First-principles data

[r²SCAN] HfZr₅N₆(131) slab (C2/m), terminated by HfZr₅N₆ over HfZr₅N₆: surface energy = 1.58 J/m2
[r²SCAN] AgCu₂VSe₄(100) slab (P4̄2m): surface energy = 0.45 J/m2
[PBEsol] ZnInSn (F-43m), (110) surface, 4.6 Å film: surface energy = 0.56 J/m2
[r²SCAN] corundum-type Co₂O₃(101̄4) slab, no spin: surface energy = 2.49 J/m2
[r2SCAN+rVV10] CaYbSi(331) slab (F4̄3m): surface energy = 0.90 J/m2
[WC] CuGe2P3 (Cc), (010) surface, 11.3 Å film (remark: doubtful: it includes the strain energy of another functional's geometry): surface energy = 0.88 J/m2
[r²SCAN] ordered Ga₀.₇₅Al₀.₂₅N(013) slab (Pm): surface energy = 2.09 J/m2
[r²SCAN] Pr₃NbO₇(001) slab (Cmcm), terminated by half a plane of PrNb over 2 O: surface energy = 1.20 J/m2
[r²SCAN] AgInP₂O₇(001) slab (P2₁/c), terminated by half a plane of In over Ag, O, 2 O, 2 O, O, O, P, P, P, P, O, O, 2 O, 2 O, O, Ag, 2 In and Ag: surface energy = 1.07 J/m2
[r2SCAN+rVV10] NiAs-type MgSe(101̄2) slab: surface energy = 0.77 J/m2
[r²SCAN] Ca₄SnS₅(312̄) slab (C2/m): surface energy = 0.42 J/m2
[r²SCAN] BaAg2S2 (P-3m1), (0001) surface, ending in Ag over S: surface energy = 0.39 J/m2
[PBEsol] TiTaNb(100) slab (I4mm), 8.2 Å film: surface energy = 2.27 J/m2
[r²SCAN] Ag₂CdGeTe₄(213) slab (I4̄) (remark: may be polar): surface energy = 0.35 J/m2
[r²SCAN] Zr₃P(170) slab (Cmcm): surface energy = 1.91 J/m2
[r²SCAN] BiMgO(AsO₄) (P1̄), (100) surface, terminated by BiO over O: surface energy = 0.56 J/m2